{"formula": "Ga₂As₂Se₃Te₃", "sg": "#10", "xc": "rVV10", "unit cell volume (10 atoms) [Å³]": 262.6}
{"formula": "SrNi₂IrGa₄", "sg": "#166", "xc": "r²SCAN", "unit-cell volume (hexagonal axes, 24 atoms) [Å³]": 414.0}
{"formula": "tetragonal copper manganese arsenide", "xc": "r²SCAN", "unit-cell volume (6 atoms) [Å³]": 90.66, "volume per atom [Å³]": 15.11}
{"formula": "TiMo₂Ni₉", "sg": "#69", "xc": "HSEsol", "cell volume V (Z = 4) [Å³]": 532.8, "volume per atom [Å³]": 11.10}